Simulation summary

According to r2SCAN meta-GGA, Y3Rh9Sn3B2 in P-62m has an Y 4d PDOS per atom integrated over occupied states of 2.0, a centroid of the occupied Y 4d PDOS (E_F = 0) of -2.87 eV, a Rh 4d PDOS per atom integrated over occupied states of 8.4, a centroid of the occupied Rh 4d PDOS (E_F = 0) of -2.65 eV, a Sn 5s PDOS per atom integrated over occupied states of 1.2 and a centroid of the occupied Sn 5s PDOS (E_F = 0) of -8.53 eV.